First-principles data

HSE12 predicts that VW3 in P4/mmm has a lowest optical phonon frequency at Γ (imaginary shown as negative) of 161.2 1/cm.

GGA-PBEsol gives HfTiNbAu in P4mm a lowest optical phonon frequency at Γ (imaginary shown as negative) of 102.1 1/cm.

HSE06 gives Mg2Pt6B in Fm-3m a lowest optical phonon frequency at Γ (imaginary shown as negative) of 54.11 1/cm.

SevenNet-0 (machine-learned potential) gives cubic Mg₆TiO₈ in No. 225 (+0.75% uniaxial strain along [001]) a lowest optical phonon frequency at Γ (imaginary shown as negative) of 156.2 1/cm.

PET-MAD-S 1.6 (machine-learned potential) predicts that IrRhPt10 in C2/m (+4.5% biaxial strain in the (001) plane, other dimensions held) has a lowest optical phonon frequency at Γ (imaginary shown as negative) of 62.94 1/cm.

PBE0 predicts that AgAlSe2 in P3m1 (+1.5% uniaxial strain along [1-100]) has a lowest optical phonon frequency at Γ (imaginary shown as negative) of 35.62 1/cm.

HSE06 predicts that tetragonal Ba₂P in No. 139 has a lowest optical phonon frequency at Γ (imaginary shown as negative) of -41.72 1/cm.

As measured, CuInS2 (chalcopyrite, I-42d) has a thermal conductivity of 0.037 W/(cm K), or 3.7 W/(m K). r²SCAN gives orthorhombic copper indium sulfide (CuInS₂) in No. 31 a lowest optical phonon frequency at Γ (imaginary shown as negative) of 53.34 1/cm, a mean phonon thermal conductivity κ_ph at a temperature of 300 K of 3.536 W/(m K) and an average κ_L at 300 K (isotopically pure) of 3.544 W/(m K).

GGA-PBEsol predicts that Ti4ZnC2P in P-6m2 has a lowest optical phonon frequency at Γ (imaginary shown as negative) of 103.3 1/cm, a basal-plane ρ_e-ph at 300 K of 34.30 micro-ohm cm, a phonon-limited electrical resistivity ρ_c at 300 K of 198.6 micro-ohm cm, an electron-phonon interaction constant lambda of 0.754 and a mean free path of electrons at 300 K of 2.918 nm.

PET-OMat-S (machine-learned potential) gives tetragonal Ta₂W in No. 129 a lowest optical phonon frequency at Γ (imaginary shown as negative) of 67.85 1/cm.

LDA predicts that cubic Pb₆SiO₈ in No. 216 has a lowest optical phonon frequency at Γ (imaginary shown as negative) of -29.03 1/cm.

LDA+U gives trigonal ordered CrS₁.₅Se₀.₅ in No. 156 a lowest optical phonon frequency at Γ (imaginary shown as negative) of 21.78 1/cm.

r²SCAN gives alpha-TiPd (+2.4% biaxial strain in the (100) plane) a lowest optical phonon frequency at Γ (imaginary shown as negative) of 70.92 1/cm.

PET-OMat-S (machine-learned potential) gives tetragonal ZrTa₃Cr₈ in No. 115 a lowest optical phonon frequency at Γ (imaginary shown as negative) of 110.2 1/cm.

r²SCAN gives tetragonal In₂Au₄PBi in No. 139 a lowest optical phonon frequency at Γ (imaginary shown as negative) of -30.07 1/cm.

r²SCAN predicts that hexagonal Pt₅Al in No. 189 (on the lattice of Pt5In) has a lowest optical phonon frequency at Γ (imaginary shown as negative) of 47.00 1/cm.

GGA-PBEsol gives MoAgNi2 in Pmm2 a lowest optical phonon frequency at Γ (imaginary shown as negative) of 83.53 1/cm, an electron-phonon interaction constant lambda of 0.744 and a mean free path of electrons at 300 K of 2.432 nm.

SevenNet-l3i5 (machine-learned potential) gives CrNi2 in P63/mmc (on the lattice of CrRh2) a lowest optical phonon frequency at Γ (imaginary shown as negative) of -57.00 1/cm.

GGA-PBEsol predicts that rhombohedral thallium hexafluoroarsenate (TlAsF₆) in No. 148 (-3% biaxial strain in the (11-20) plane) has a lowest optical phonon frequency at Γ (imaginary shown as negative) of 30.68 1/cm, a direction-averaged optical dielectric constant of 2.487 and a zero-frequency electronic refractive index (directional average) of 1.577.

r²SCAN predicts that tetragonal In₄BiSb₂Se in No. 121 (+2% biaxial strain in the (100) plane, other dimensions held) has a lowest optical phonon frequency at Γ (imaginary shown as negative) of 37.35 1/cm.

PET-OMat-S (machine-learned potential) gives SrAg4Sb2 in R-3m (+3% uniaxial strain along [11-20]) a lowest optical phonon frequency at Γ (imaginary shown as negative) of 34.17 1/cm.

r2SCAN+D3(BJ) gives monoclinic RbNaMgO₂ in No. 15 (+3% biaxial strain in the (001) plane) a lowest optical phonon frequency at Γ (imaginary shown as negative) of 53.20 1/cm, a direction-averaged optical dielectric constant of 2.826 and a zero-frequency electronic refractive index (directional average) of 1.681.

PBE0 gives monoclinic KNaAg₂C₄N₄ in No. 10 (at 6 GPa) a lowest optical phonon frequency at Γ (imaginary shown as negative) of 31.33 1/cm.

r2SCAN+D3(BJ)-ATM gives cubic K₂LiAlH₆ in No. 225 (+1.6% biaxial strain in the (001) plane, other dimensions held) a lowest optical phonon frequency at Γ (imaginary shown as negative) of 151.1 1/cm, a direction-averaged optical dielectric constant of 3.255, a zero-frequency electronic refractive index (directional average) of 1.804 and a Δn (n_e − n_o) of -0.007.